crystal	symmetry	case	method	result
Bi2O2(SO3)	Pc	temperature: 300	Boltzmann equation in the hybrid HSE06+D3	HSE06 average phonon linewidth-to-frequency ratio at 300 K 25.0 %
Cu2CdPtO4	Cmmm	temperature: 300	Boltzmann equation in the hybrid HSE06	HSE06 average phonon linewidth-to-frequency ratio at 300 K 1.0 %; κC/(κP + κC) at 300 K (phonon BTE, HSE06) 0.81 %